r2SCAN with HSE06 band edges predicts that Sc on Si's site in pyrochlore Sc2Si2O7 (Fd-3m) (in the growth that favours it most) (remark: further charges may be stable) has a formation energy with the Fermi level at midgap of 1.86 eV.